Computed values

With r2SCAN, we obtain for Sc3Pt3Al8 [C2/m] a C46 of -12.4 GPa.
With r²SCAN+U, we obtain for FeSn3(PO4)6 [R3] a C15 of 0.0 GPa.
Calculations on LaCe5N6 [C2/m] with r2SCAN yield a C46 of 2.7 GPa.
With r2SCAN, we obtain for Ni7Pt2Cu [P-1] a C24 of -14.7 GPa, a C25 of 15.5 GPa, a C26 of 6.0 GPa, a C34 of 9.2 GPa, a C35 of -27.9 GPa and a C36 of 25.6 GPa.
With r2SCAN, we obtain for Cu2HgSiSeS3 [Cm] a C11 of 135 GPa, a C12 of 41.3 GPa, a C13 of 62.7 GPa, a C22 of 121 GPa, a C23 of 64.8 GPa and a C33 of 95.4 GPa.
Calculations on CsNa4Cu3F12 [Im-3] with r2SCAN yield a C11 of 79.0 GPa, a C12 of 28.6 GPa and a C44 of 15.8 GPa.
With r2SCAN, we obtain for Mg5CdO6 [C2/m] a C46 of -17.5 GPa.
Calculations on SnGeO3 [P2_1/c] with r²SCAN+rVV10 (remark: elastically unstable) yield a C44 of 17.5 GPa, a C55 of 15.6 GPa, a C66 of -0.5 GPa, a C15 of -3.7 GPa, a C25 of 1.6 GPa and a C35 of -30.3 GPa.